Simulation summary

r2SCAN run on Zn6Al (P4/nbm) finished: energy above the convex hull = 122 meV per atom, atomization energy per atom = 1.65 eV atom⁻¹, electronic density of states at the Fermi level N(EF) = 0.23 per eV per atom, bare electronic specific heat coefficient γ = 3.85 mJ/(mol K²), crystal density = 6.40 g cm⁻³
r2SCAN run on VCr₃Al₂ (P4mm, no. 99) finished: atomization energy per atom = 3.89 eV atom⁻¹, electronic density of states at the Fermi level N(EF) = 0.46 per eV per atom, bare electronic specific heat coefficient γ = 6.54 mJ/(mol K²), crystal density = 5.29 g cm⁻³
r2SCAN run on Ta₃Fe₄Ga (R-3m, no. 166) finished: energy above the convex hull = 77 meV per atom, atomization energy per atom = 5.78 eV atom⁻¹, electronic density of states at the Fermi level N(EF) = 0.40 per eV per atom, bare electronic specific heat coefficient γ = 7.52 mJ/(mol K²), crystal density = 12.62 g cm⁻³, ΔHf (incl. SOC) = -0.112 eV atom⁻¹
r2SCAN run on ordered Cu₃In₀.₂Al₀.₈ (P4/mmm, no. 123) finished: energy above the convex hull = 24 meV per atom, atomization energy per atom = 3.90 eV atom⁻¹, electronic density of states at the Fermi level N(EF) = 0.24 per eV per atom, bare electronic specific heat coefficient γ = 2.24 mJ/(mol K²), crystal density = 7.86 g cm⁻³
r2SCAN run on TiPt (P2₁/m, no. 11) finished: energy above the convex hull = 0.0 meV per atom, atomization energy per atom = 6.19 eV atom⁻¹, electronic density of states at the Fermi level N(EF) = 0.62 per eV per atom, bare electronic specific heat coefficient γ = 2.94 mJ/(mol K²), crystal density = 13 g cm⁻³, ΔHf (incl. SOC) = -0.999 eV atom⁻¹
r2SCAN run on La₅Sn₂Si (Pbam, no. 55) finished: energy above the convex hull = 19 meV per atom, atomization energy per atom = 4.64 eV atom⁻¹, electronic density of states at the Fermi level N(EF) = 0.54 per eV per atom, bare electronic specific heat coefficient γ = 10.16 mJ/(mol K²), crystal density = 5.98 g cm⁻³, ΔHf (incl. SOC) = -0.791 eV atom⁻¹
r2SCAN run on Rb₂NaAl₃F₁₂ (P2₁/m, no. 11) finished: phonon entropy at 50 K = 45 J/(mol K), phonon entropy at 100 K = 130 J/(mol K), phonon entropy at 200 K = 290 J/(mol K), phonon entropy at 298 K = 423 J/(mol K), phonon entropy at 600 K = 698 J/(mol K), phonon entropy at 1000 K = 920 J/(mol K)
PBEsol+DMFT run on BaNbS₃ (Pm-3m, no. 221), (001) plane strained biaxially by +0.5% finished: Sommerfeld constant = 4.065 mJ/(mol K²)
PBEsol+DMFT run on In₄Co₄BiSb₃ (P-43m, no. 215), -1% axial strain in the [110] direction finished: Sommerfeld constant = 15.94 mJ/(mol K²)
r²SCAN+rVV10 run on Ag₅Cl₈ (C2/m, no. 12) finished: energy above the convex hull = 30 meV per atom, atomization energy per atom = 2.62 eV atom⁻¹, electronic density of states at the Fermi level N(EF) = 0.44 per eV per atom, bare electronic specific heat coefficient γ = 13.4 mJ/(mol K²), crystal density = 4.51 g cm⁻³
r2SCAN run on Pd2GeSb (Pmc21) finished: energy above the convex hull = 73 meV per atom, atomization energy per atom = 4.01 eV atom⁻¹, electronic density of states at the Fermi level N(EF) = 0.41 per eV per atom, bare electronic specific heat coefficient γ = 3.84 mJ/(mol K²), crystal density = 9.13 g cm⁻³, ΔHf (incl. SOC) = -0.351 eV atom⁻¹
r2SCAN run on Ba2InTaO6 (Fm-3m) finished: isochoric heat capacity CV at T = 50 K = 48 J/(mol K), isochoric heat capacity CV at T = 100 K = 110 J/(mol K), isochoric heat capacity CV at T = 200 K = 175 J/(mol K), isochoric heat capacity CV at T = 298 K = 206 J/(mol K), isochoric heat capacity CV at T = 600 K = 236 J/(mol K), isochoric heat capacity CV at T = 1000 K = 244 J/(mol K)